Zr0.375Hf0.625O2 (P2_1/c), statistically disordered mixed crystal | HSE06 | conduction band edge near k = (0.45, 0, 0.14) relative to the VBM: 5.43 eV